{"formula": "Sn2Cd2Sb3P", "sg": "C2, No. 5", "xc": "HSE06 + spin-orbit coupling", "σ/τ (no doping, third principal direction, T = 300 K) [×10¹⁸ per Ω m s]": 0.0036, "σ/τ (no doping, third principal direction, T = 600 K) [×10¹⁸ per Ω m s]": 0.13, "σ/τ (no doping, third principal direction, T = 900 K) [×10¹⁸ per Ω m s]": 0.49}
{"formula": "Na2Zn2O3", "sg": "P21/c", "xc": "r2SCAN + spin-orbit coupling", "undoped electrical conductivity over relaxation time at 900 K [×10¹⁸ per Ω m s]": 0.00036}
{"formula": "HfSiSe", "sg": "P4/nmm", "xc": "HSE06 + spin-orbit coupling", "undoped electrical conductivity over relaxation time at room temperature [×10¹⁸ per Ω m s]": 270, "undoped electrical conductivity over relaxation time at 600 K [×10¹⁸ per Ω m s]": 260, "undoped electrical conductivity over relaxation time at 900 K [×10¹⁸ per Ω m s]": 260}
{"formula": "BiGeTe3", "sg": "C2/m", "xc": "r2SCAN + spin-orbit coupling", "remark": "The undoped crystal's own electrons and holes change the coefficient by 10 μV/K or more up to 10²⁰ per cm³ at 300 K, up to 10²¹ at 600 K and up to 10²¹ at 900 K, and the second set's often at heavier doping and lower temperature too. Those values, of which some even have their sign reversed, hang on the overlap, and on giving electrons and holes the same relaxation time. r2SCAN can close a real gap. HSE06 gives these bands no gap", "undoped electrical conductivity over relaxation time along the best-conducting direction at 600 K [×10¹⁸ per Ω m s]": 53, "undoped electrical conductivity over relaxation time along the best-conducting direction at 900 K [×10¹⁸ per Ω m s]": 80}
{"formula": "InBi2S4F", "sg": "C2/m, No. 12", "xc": "r2SCAN + spin-orbit coupling", "undoped electrical conductivity over relaxation time at 900 K [×10¹⁸ per Ω m s]": 0.00025}
{"formula": "Sn2Zn2SbAs3", "sg": "C2, No. 5", "xc": "r2SCAN + spin-orbit coupling", "remark": "The undoped crystal's own electrons and holes change the coefficient by 10 μV/K or more up to 10¹⁸ per cm³ at 300 K, up to 10¹⁹ at 600 K and up to 10¹⁹ at 900 K, and the second set's often at heavier doping and lower temperature too. Those values, of which some even have their sign reversed, hang on the gap, and on giving electrons and holes the same relaxation time. r2SCAN usually makes a gap too narrow. HSE06 gives these bands a gap of 0.46 eV", "undoped electrical conductivity over relaxation time at room temperature [×10¹⁸ per Ω m s]": 0.098, "undoped electrical conductivity over relaxation time at 600 K [×10¹⁸ per Ω m s]": 0.54, "undoped electrical conductivity over relaxation time at 900 K [×10¹⁸ per Ω m s]": 1.3}
{"formula": "AsSe2", "sg": "C2/m, No. 12", "xc": "r2SCAN + spin-orbit coupling", "remark": "The undoped crystal's own electrons and holes change the coefficient by 10 μV/K or more up to 10¹⁹ per cm³ at 900 K, and the second set's often at heavier doping and lower temperature too. Those values hang on the gap, and on giving electrons and holes the same relaxation time. r2SCAN usually makes a gap too narrow. HSE06 gives these bands a gap of 1.06 eV", "undoped electrical conductivity over relaxation time along the best-conducting direction at 600 K [×10¹⁸ per Ω m s]": 0.020, "undoped electrical conductivity over relaxation time along the best-conducting direction at 900 K [×10¹⁸ per Ω m s]": 0.37, "electrical conductivity divided by relaxation time (undoped, second-best conducting axis, 600 K) [×10¹⁸ per Ω m s]": 0.012, "electrical conductivity divided by relaxation time (undoped, second-best conducting axis, 900 K) [×10¹⁸ per Ω m s]": 0.23, "σ/τ (no doping, third principal direction, T = 600 K) [×10¹⁸ per Ω m s]": 0.0021, "σ/τ (no doping, third principal direction, T = 900 K) [×10¹⁸ per Ω m s]": 0.042}
{"formula": "arsenopyrite-type rhodium diantimonide", "xc": "HSE06 + spin-orbit coupling", "σ/τ (no doping, third principal direction, T = 300 K) [×10¹⁸ per Ω m s]": 0.080, "σ/τ (no doping, third principal direction, T = 600 K) [×10¹⁸ per Ω m s]": 1.1, "σ/τ (no doping, third principal direction, T = 900 K) [×10¹⁸ per Ω m s]": 4.0}
{"formula": "PtSr2O3", "sg": "Immm, No. 71", "xc": "r2SCAN + spin-orbit coupling", "remark": "The undoped crystal's own electrons and holes change the coefficient by 10 μV/K or more up to 10¹⁹ per cm³ at 600 K and up to 10²⁰ at 900 K, and the second set's often at heavier doping and lower temperature too. Those values, of which some even have their sign reversed, hang on the gap, and on giving electrons and holes the same relaxation time. r2SCAN usually makes a gap too narrow. HSE06 gives these bands a gap of 1.98 eV", "undoped electrical conductivity over relaxation time along the a axis at 600 K [×10¹⁸ per Ω m s]": 0.0051, "undoped electrical conductivity over relaxation time along the a axis at 900 K [×10¹⁸ per Ω m s]": 0.058, "intrinsic σ/τ along b at 600 K [×10¹⁸ per Ω m s]": 0.28, "intrinsic σ/τ along b at 900 K [×10¹⁸ per Ω m s]": 3.3, "c-axis electrical conductivity per relaxation time σ/τ of the undoped material at 600 K [×10¹⁸ per Ω m s]": 0.00019, "c-axis electrical conductivity per relaxation time σ/τ of the undoped material at 900 K [×10¹⁸ per Ω m s]": 0.0016}
{"formula": "Sr3BN3", "sg": "P4/mmm", "xc": "r2SCAN + spin-orbit coupling", "remark": "The undoped crystal's own electrons and holes change the coefficient by 10 μV/K or more up to 10¹⁸ per cm³ at 900 K, and the second set's often at heavier doping and lower temperature too. Those values hang on the gap, and on giving electrons and holes the same relaxation time. r2SCAN usually makes a gap too narrow. HSE06 gives these bands a gap of 1.30 eV", "undoped electrical conductivity over relaxation time along the a axis at 600 K [×10¹⁸ per Ω m s]": 0.0013, "undoped electrical conductivity over relaxation time along the a axis at 900 K [×10¹⁸ per Ω m s]": 0.037, "c-axis electrical conductivity per relaxation time σ/τ of the undoped material at 600 K [×10¹⁸ per Ω m s]": 0.0016, "c-axis electrical conductivity per relaxation time σ/τ of the undoped material at 900 K [×10¹⁸ per Ω m s]": 0.045}
{"formula": "Bi3ScS6", "sg": "P21/m", "xc": "r2SCAN + spin-orbit coupling", "remark": "The undoped crystal's own electrons and holes change the coefficient by 10 μV/K or more up to 10¹⁹ per cm³ at 900 K, and the second set's often at heavier doping and lower temperature too. Those values hang on the gap, and on giving electrons and holes the same relaxation time. r2SCAN usually makes a gap too narrow. HSE06 gives these bands a gap of 1.07 eV", "undoped electrical conductivity over relaxation time along the best-conducting direction at 600 K [×10¹⁸ per Ω m s]": 0.0036, "undoped electrical conductivity over relaxation time along the best-conducting direction at 900 K [×10¹⁸ per Ω m s]": 0.068, "electrical conductivity divided by relaxation time (undoped, second-best conducting axis, 600 K) [×10¹⁸ per Ω m s]": 0.0022, "electrical conductivity divided by relaxation time (undoped, second-best conducting axis, 900 K) [×10¹⁸ per Ω m s]": 0.049, "σ/τ (no doping, third principal direction, T = 600 K) [×10¹⁸ per Ω m s]": 0.0016, "σ/τ (no doping, third principal direction, T = 900 K) [×10¹⁸ per Ω m s]": 0.029}
{"formula": "CuGeON", "sg": "Pmc21", "xc": "r2SCAN + spin-orbit coupling", "remark": "The undoped crystal's own electrons and holes change the coefficient by 10 μV/K or more up to 10¹⁸ per cm³ at 900 K, and the second set's often at heavier doping and lower temperature too. Those values hang on the gap, and on giving electrons and holes the same relaxation time. r2SCAN usually makes a gap too narrow. HSE06 gives these bands a gap of 2.30 eV", "undoped electrical conductivity over relaxation time at 600 K [×10¹⁸ per Ω m s]": 6.9e-05, "undoped electrical conductivity over relaxation time at 900 K [×10¹⁸ per Ω m s]": 0.0052}
{"formula": "PbSb2Te4", "sg": "R-3m", "xc": "r2SCAN + spin-orbit coupling", "remark": "The undoped crystal's own electrons and holes change the coefficient by 10 μV/K or more up to 10¹⁸ per cm³ at 300 K, up to 10¹⁹ at 600 K and up to 10²⁰ at 900 K, and the second set's often at heavier doping and lower temperature too. Those values hang on the gap, and on giving electrons and holes the same relaxation time. r2SCAN usually makes a gap too narrow. HSE06 gives these bands a gap of 0.12 eV", "undoped electrical conductivity over relaxation time along the a axis at room temperature [×10¹⁸ per Ω m s]": 0.35, "undoped electrical conductivity over relaxation time along the a axis at 600 K [×10¹⁸ per Ω m s]": 1.7, "undoped electrical conductivity over relaxation time along the a axis at 900 K [×10¹⁸ per Ω m s]": 4.2, "c-axis electrical conductivity per relaxation time σ/τ of the undoped material at room temperature [×10¹⁸ per Ω m s]": 0.036, "c-axis electrical conductivity per relaxation time σ/τ of the undoped material at 600 K [×10¹⁸ per Ω m s]": 0.23, "c-axis electrical conductivity per relaxation time σ/τ of the undoped material at 900 K [×10¹⁸ per Ω m s]": 0.96}
{"formula": "Ca4Te2SeS", "sg": "P2/m, No. 10", "xc": "HSE06 + spin-orbit coupling", "undoped electrical conductivity over relaxation time at 900 K [×10¹⁸ per Ω m s]": 3.2e-05}
{"formula": "Ga2AgAsSe2", "sg": "I-4m2, No. 119", "xc": "r2SCAN + spin-orbit coupling", "remark": "The undoped crystal's own electrons and holes change the coefficient by 10 μV/K or more up to 10¹⁹ per cm³ at 600 K and up to 10¹⁹ at 900 K, and the second set's often at heavier doping and lower temperature too. Those values, of which some even have their sign reversed, hang on the gap, and on giving electrons and holes the same relaxation time. r2SCAN usually makes a gap too narrow. HSE06 gives these bands a gap of 0.84 eV", "undoped electrical conductivity over relaxation time along the a axis at room temperature [×10¹⁸ per Ω m s]": 0.0016, "undoped electrical conductivity over relaxation time along the a axis at 600 K [×10¹⁸ per Ω m s]": 0.14, "undoped electrical conductivity over relaxation time along the a axis at 900 K [×10¹⁸ per Ω m s]": 0.80, "c-axis electrical conductivity per relaxation time σ/τ of the undoped material at room temperature [×10¹⁸ per Ω m s]": 0.00089, "c-axis electrical conductivity per relaxation time σ/τ of the undoped material at 600 K [×10¹⁸ per Ω m s]": 0.084, "c-axis electrical conductivity per relaxation time σ/τ of the undoped material at 900 K [×10¹⁸ per Ω m s]": 0.47}
{"formula": "luzonite-type AlGa3As4", "xc": "r2SCAN + spin-orbit coupling", "undoped electrical conductivity over relaxation time at 600 K [×10¹⁸ per Ω m s]": 3.4e-05, "undoped electrical conductivity over relaxation time at 900 K [×10¹⁸ per Ω m s]": 0.0035}
{"formula": "InZnAgTe3", "sg": "Cm, No. 8", "xc": "HSE06 + spin-orbit coupling", "undoped electrical conductivity over relaxation time along the best-conducting direction at 600 K [×10¹⁸ per Ω m s]": 0.00071, "undoped electrical conductivity over relaxation time along the best-conducting direction at 900 K [×10¹⁸ per Ω m s]": 0.023, "electrical conductivity divided by relaxation time (undoped, second-best conducting axis, 600 K) [×10¹⁸ per Ω m s]": 0.00050, "electrical conductivity divided by relaxation time (undoped, second-best conducting axis, 900 K) [×10¹⁸ per Ω m s]": 0.016, "σ/τ (no doping, third principal direction, T = 600 K) [×10¹⁸ per Ω m s]": 0.00041, "σ/τ (no doping, third principal direction, T = 900 K) [×10¹⁸ per Ω m s]": 0.013}
{"formula": "NbCu3Te3S", "sg": "R3m, No. 160", "xc": "r2SCAN + spin-orbit coupling", "remark": "The undoped crystal's own electrons and holes change the coefficient by 10 μV/K or more up to 10¹⁸ per cm³ at 900 K, and the second set's often at heavier doping and lower temperature too. Those values hang on the gap, and on giving electrons and holes the same relaxation time. r2SCAN usually makes a gap too narrow. HSE06 gives these bands a gap of 1.39 eV", "undoped electrical conductivity over relaxation time at 600 K [×10¹⁸ per Ω m s]": 0.00052, "undoped electrical conductivity over relaxation time at 900 K [×10¹⁸ per Ω m s]": 0.021}
{"formula": "Ba2S3", "sg": "I41md, No. 109", "xc": "r2SCAN + spin-orbit coupling", "undoped electrical conductivity over relaxation time along the a axis at 900 K [×10¹⁸ per Ω m s]": 0.00047}
{"formula": "CuLaBaTeS2", "sg": "Cmcm, No. 63", "xc": "r2SCAN + spin-orbit coupling", "remark": "The undoped crystal's own electrons and holes change the coefficient by 10 μV/K or more up to 10¹⁸ per cm³ at 900 K, and the second set's often at heavier doping and lower temperature too. Those values hang on the gap, and on giving electrons and holes the same relaxation time. r2SCAN usually makes a gap too narrow. HSE06 gives these bands a gap of 1.60 eV", "undoped electrical conductivity over relaxation time along the a axis at 600 K [×10¹⁸ per Ω m s]": 0.00014, "undoped electrical conductivity over relaxation time along the a axis at 900 K [×10¹⁸ per Ω m s]": 0.011, "intrinsic σ/τ along b at 600 K [×10¹⁸ per Ω m s]": 1.8e-05, "intrinsic σ/τ along b at 900 K [×10¹⁸ per Ω m s]": 0.0015, "c-axis electrical conductivity per relaxation time σ/τ of the undoped material at 600 K [×10¹⁸ per Ω m s]": 4.3e-05, "c-axis electrical conductivity per relaxation time σ/τ of the undoped material at 900 K [×10¹⁸ per Ω m s]": 0.0034}
{"formula": "AgErGe", "sg": "P-62m, No. 189", "xc": "DFT-HSE06", "undoped electrical conductivity over relaxation time at room temperature [×10¹⁸ per Ω m s]": 37, "undoped electrical conductivity over relaxation time at 600 K [×10¹⁸ per Ω m s]": 40, "undoped electrical conductivity over relaxation time at 900 K [×10¹⁸ per Ω m s]": 44}
{"formula": "As2Te5", "sg": "C2/m, No. 12", "xc": "HSE06 + spin-orbit coupling", "σ/τ (no doping, third principal direction, T = 300 K) [×10¹⁸ per Ω m s]": 1.5, "σ/τ (no doping, third principal direction, T = 600 K) [×10¹⁸ per Ω m s]": 2.1, "σ/τ (no doping, third principal direction, T = 900 K) [×10¹⁸ per Ω m s]": 3.1}
{"formula": "SrBa3Ge2", "sg": "Ibam, No. 72", "xc": "r2SCAN + spin-orbit coupling", "remark": "The undoped crystal's own electrons and holes change the coefficient by 10 μV/K or more up to 10¹⁹ per cm³ at 300 K, up to 10¹⁹ at 600 K and up to 10²⁰ at 900 K, and the second set's often at heavier doping and lower temperature too. Those values, of which some even have their sign reversed, hang on the gap, and on giving electrons and holes the same relaxation time. r2SCAN usually makes a gap too narrow. HSE06 gives these bands a gap of 0.24 eV", "undoped electrical conductivity over relaxation time along the a axis at room temperature [×10¹⁸ per Ω m s]": 0.27, "undoped electrical conductivity over relaxation time along the a axis at 600 K [×10¹⁸ per Ω m s]": 1.6, "undoped electrical conductivity over relaxation time along the a axis at 900 K [×10¹⁸ per Ω m s]": 3.8, "intrinsic σ/τ along b at room temperature [×10¹⁸ per Ω m s]": 0.031, "intrinsic σ/τ along b at 600 K [×10¹⁸ per Ω m s]": 0.24, "intrinsic σ/τ along b at 900 K [×10¹⁸ per Ω m s]": 0.65}
{"formula": "HgGeS", "sg": "P3m1, No. 156", "xc": "HSE06 + spin-orbit coupling", "undoped electrical conductivity over relaxation time at 600 K [×10¹⁸ per Ω m s]": 0.0027, "undoped electrical conductivity over relaxation time at 900 K [×10¹⁸ per Ω m s]": 0.097}
{"formula": "Ag3SbS4", "sg": "Pmn21, No. 31", "xc": "r2SCAN + spin-orbit coupling", "remark": "The undoped crystal's own electrons and holes change the coefficient by 10 μV/K or more up to 10¹⁸ per cm³ at 600 K and up to 10¹⁹ at 900 K, and the second set's often at heavier doping and lower temperature too. Those values, of which some even have their sign reversed, hang on the gap, and on giving electrons and holes the same relaxation time. r2SCAN usually makes a gap too narrow. HSE06 gives these bands a gap of 1.20 eV", "c-axis electrical conductivity per relaxation time σ/τ of the undoped material at room temperature [×10¹⁸ per Ω m s]": 6.8e-05, "c-axis electrical conductivity per relaxation time σ/τ of the undoped material at 600 K [×10¹⁸ per Ω m s]": 0.030, "c-axis electrical conductivity per relaxation time σ/τ of the undoped material at 900 K [×10¹⁸ per Ω m s]": 0.29}
{"formula": "Ga3AgAs2Se2", "sg": "P-4m2, No. 115", "xc": "r2SCAN + spin-orbit coupling", "remark": "The undoped crystal's own electrons and holes change the coefficient by 10 μV/K or more up to 10¹⁸ per cm³ at 600 K and up to 10¹⁹ at 900 K, and the second set's often at heavier doping and lower temperature too. Those values, of which some even have their sign reversed, hang on the gap, and on giving electrons and holes the same relaxation time. r2SCAN usually makes a gap too narrow. HSE06 gives these bands a gap of 0.87 eV", "undoped electrical conductivity over relaxation time at room temperature [×10¹⁸ per Ω m s]": 0.00052, "undoped electrical conductivity over relaxation time at 600 K [×10¹⁸ per Ω m s]": 0.081, "undoped electrical conductivity over relaxation time at 900 K [×10¹⁸ per Ω m s]": 0.53}
{"formula": "BaCu2SiS4", "sg": "I222", "xc": "r2SCAN + spin-orbit coupling", "undoped electrical conductivity over relaxation time along the a axis at 900 K [×10¹⁸ per Ω m s]": 0.00069, "intrinsic σ/τ along b at 900 K [×10¹⁸ per Ω m s]": 0.00076, "c-axis electrical conductivity per relaxation time σ/τ of the undoped material at 900 K [×10¹⁸ per Ω m s]": 0.00096}
{"formula": "BaTe2 (barium ditelluride)", "sg": "Pnma, No. 62", "xc": "HSE06 + spin-orbit coupling", "undoped electrical conductivity over relaxation time along the a axis at 600 K [×10¹⁸ per Ω m s]": 0.0048, "undoped electrical conductivity over relaxation time along the a axis at 900 K [×10¹⁸ per Ω m s]": 0.085, "intrinsic σ/τ along b at 600 K [×10¹⁸ per Ω m s]": 0.016, "intrinsic σ/τ along b at 900 K [×10¹⁸ per Ω m s]": 0.30, "c-axis electrical conductivity per relaxation time σ/τ of the undoped material at 600 K [×10¹⁸ per Ω m s]": 0.0023, "c-axis electrical conductivity per relaxation time σ/τ of the undoped material at 900 K [×10¹⁸ per Ω m s]": 0.039}
{"formula": "tetragonal CsAuI3 perovskite", "sg": "I4/mmm", "xc": "HSE06 + spin-orbit coupling", "undoped electrical conductivity over relaxation time along the a axis at 600 K [×10¹⁸ per Ω m s]": 0.023, "undoped electrical conductivity over relaxation time along the a axis at 900 K [×10¹⁸ per Ω m s]": 0.40, "c-axis electrical conductivity per relaxation time σ/τ of the undoped material at 600 K [×10¹⁸ per Ω m s]": 0.00073, "c-axis electrical conductivity per relaxation time σ/τ of the undoped material at 900 K [×10¹⁸ per Ω m s]": 0.013}
{"formula": "Ge2Sb2Se5", "sg": "P-3m1, No. 164", "xc": "HSE06 + spin-orbit coupling", "undoped electrical conductivity over relaxation time along the a axis at room temperature [×10¹⁸ per Ω m s]": 0.00049, "undoped electrical conductivity over relaxation time along the a axis at 600 K [×10¹⁸ per Ω m s]": 0.065, "undoped electrical conductivity over relaxation time along the a axis at 900 K [×10¹⁸ per Ω m s]": 0.49, "c-axis electrical conductivity per relaxation time σ/τ of the undoped material at room temperature [×10¹⁸ per Ω m s]": 0.00017, "c-axis electrical conductivity per relaxation time σ/τ of the undoped material at 600 K [×10¹⁸ per Ω m s]": 0.020, "c-axis electrical conductivity per relaxation time σ/τ of the undoped material at 900 K [×10¹⁸ per Ω m s]": 0.18}
{"formula": "Ag3LiO2", "sg": "Ibam, No. 72", "xc": "r2SCAN + spin-orbit coupling", "remark": "The undoped crystal's own electrons and holes change the coefficient by 10 μV/K or more up to 10¹⁸ per cm³ at 900 K, and the second set's often at heavier doping and lower temperature too. Those values hang on the gap, and on giving electrons and holes the same relaxation time. r2SCAN usually makes a gap too narrow. HSE06 gives these bands a gap of 1.83 eV", "undoped electrical conductivity over relaxation time at 600 K [×10¹⁸ per Ω m s]": 0.00028, "undoped electrical conductivity over relaxation time at 900 K [×10¹⁸ per Ω m s]": 0.014}
{"formula": "Al2Ca3Ge2", "sg": "Immm, No. 71", "xc": "HSE06 + spin-orbit coupling", "c-axis electrical conductivity per relaxation time σ/τ of the undoped material at room temperature [×10¹⁸ per Ω m s]": 20, "c-axis electrical conductivity per relaxation time σ/τ of the undoped material at 600 K [×10¹⁸ per Ω m s]": 19, "c-axis electrical conductivity per relaxation time σ/τ of the undoped material at 900 K [×10¹⁸ per Ω m s]": 19}